First-principles data

compound & symmetry & case & theory & remark & result & lab value \\
\hline
KTaO3/Sr0.5Pb0.5HfO3 heterostructure, strained to KTaO3 (001) & - & - & a dielectric-dependent hybrid+SOC & this method failed a lab check: barrier for electrons & conduction band step from KTaO3 to Sr0.5Pb0.5HfO3 1.081 eV & - \\
trigonal Ba3Sc2MoO9 & P-3m1, No. 164 & - & r2SCAN & - & C11 262 GPa; C12 83.3 GPa; C13 79.5 GPa; C33 264 GPa; C44 86.4 GPa; C14 2.9 GPa & - \\
K2ZnSb(SH)S3 & P-1 & Cl on S's site, site 2i at 0.01 0.8 0.29 & r2SCAN with HSE06 band edges & - & ε(0/1+) − E_v 1.93 eV; donor ionization energy (0/1+) 1.76 eV; acceptor ionization energy (1−/0) 2.33 eV; E_c − ε(1−/0) 1.36 eV & - \\
trigonal CsSb(PO4)2 & P-3, No. 147 & H at an interstitial site & DD-RSH-CAM & - & ε(1−/1+) − E_v 5.35 eV; E_c − ε(1−/1+) 2.73 eV & - \\
CaCd11Zn11BeO24 & P1 & - & B3LYP & - & cell volume per atom 14 Å³ per atom & - \\
hexagonal Mn4GaAlC2 & P-6m2, No. 187 & - & r2SCAN & - & bare plasma frequency ω_pl 2.61 eV; Fermi-surface rms average of v_F 2.84 ×10⁵ m/s; ρ·λ 23.1 ×10⁻¹⁶ Ω m²; lowest free-carrier plasma energy 1.95 eV; maximum plasma frequency 2.88 eV; ρλ product along the best axis 21.2 ×10⁻¹⁶ Ω m² & - \\
monoclinic HfTiVTa2C5 & Pm, No. 6 & +2.4% (001) biaxial strain & r2SCAN & - & longest V bond length in the first coordination shell 2.375 Å; strain along the (001) plane normal -1.445 % & - \\
orthorhombic Co5NiPt4 & Pmmm, No. 47 & - & r2SCAN & - & C11 451 GPa; C12 164 GPa; C13 80.1 GPa; C22 323 GPa; C23 174 GPa; C33 425 GPa & - \\
monoclinic Sr2NbN3 & C2/c, No. 15 & free carriers (electrons) & HSE06+SOC & - & largest ratio of power factor to scattering time at room temperature 19 ×10¹⁰ W/(m K² s); largest ratio of power factor to scattering time at 600 K 27 ×10¹⁰ W/(m K² s); largest ratio of power factor to scattering time at 900 K 34 ×10¹⁰ W/(m K² s) & - \\
TaVGe2 & P21/m & - & r2SCAN & - & ρ 9.33 g/cm3; signed distance to the hull of all other phases (positive above) 248 meV atom⁻¹; cohesion energy 5.20 eV atom⁻¹; DOS(E_F) 0.59 per eV per atom & - \\
monoclinic CaGe4O9 & C2, No. 5 & Ge self-interstitial & DD-RSH-CAM & - & ε(2+/4+) − E_v 3.00 eV; E_c − ε(2+/4+) 4.14 eV; ε(1+/2+) − E_v 5.41 eV; E_c − ε(1+/2+) 1.74 eV & - \\
tetragonal lithium tetrachlorogallate (LiGaCl4) & I-4, No. 82 & - & r2SCAN+rVV10 & - & m_h* (ab plane) 9.3 m0; hole effective mass along the c axis 6.9 m0 & - \\
cubic MnNi7 & Fm-3m, No. 225 & - & TM & - & computed band gap E_g 0.0 eV & - \\
AlB2-type scandium diboride & - & - & r2SCAN+D4 & - & lattice parameter along the a axis 3.133 Å; lattice parameter c 3.508 Å & a = 3.146, c = 3.517 Å (AlB2 type) \\
high-temperature clinoenstatite (magnesium metasilicate) & C2/c, No. 15 & - & r2SCAN & - & electron-phonon contribution to the band gap temperature coefficient at room temperature (fixed lattice) -0.72 meV/K; band gap ZPR at fixed lattice parameters -694 meV; fixed-lattice el-ph ΔE_g(300 K) including ZPR -799 meV & - \\
tetragonal LiPdH & P4/mmm, No. 123 & - & r2SCAN & - & magnitude of C_Q(Pd) 193 MHz; maximum palladium nuclear quadrupole resonance (NQR) frequency 57.8 MHz; hydrogen electric field gradient (V_zz) -0.04 ×10²¹ V/m² & - \\
rhombohedral WMoF6 & R-3, No. 148 & T/K = 300 & r2SCAN+U & - & 50% quantile of the κ_L-weighted phonon frequency distribution for a 100 nm grain size 59 1/cm; 90% quantile of the κ_L-weighted phonon frequency distribution for a 100 nm grain size 153 1/cm & - \\
triclinic RuP3O9 & P-1, No. 2 & - & r2SCAN & - & ∂E_g/∂p 25.3 meV/GPa; computed volumetric deformation potential of the energy gap -0.58 eV; computed dE_g^dir/d ln V -0.38 eV; logarithmic derivative of the magnetic moment with respect to volume 0.02; bulk modulus of elasticity 23.0 GPa & - \\
tetragonal SrCuIn2Ge & I4mm, No. 107 & - & PBEsol & - & cell volume per atom 22 Å³ per atom & - \\
cubic LiCuRu4O8 & F-43m, No. 216 & - & r2SCAN & - & E_f -1.1 eV atom⁻¹ & - \\
tetragonal Y2Cu3AlGe4 & P-4m2, No. 115 & - & r2SCAN & - & nearest-neighbour bond length d(Cu–Ge) 2.33 Å; nearest-neighbour bond length d(Al–Ge) 2.53 Å; nearest-neighbour bond length d(Y–Cu) 3.10 Å & - \\
orthorhombic YNiPb & Pnma, No. 62 & - & r2SCAN & - & Im ε_inter at ħω = 3 eV 13; Im ε_inter at ħω = 5 eV 9.0 & - \\
orthorhombic LaPd6Cu6 & Immm, No. 71 & - & r2SCAN & - & product of resistivity and electron mean free path along the least favourable axis 22.8 ×10⁻¹⁶ Ω m² & - \\
tetragonal CaSiP2 & P4_12_12, No. 92 & T/K = 300 & r2SCAN & - & 50% quantile of the κ_L-weighted phonon frequency distribution for a 100 nm grain size 68 1/cm; 90% quantile of the κ_L-weighted phonon frequency distribution for a 100 nm grain size 211 1/cm & - \\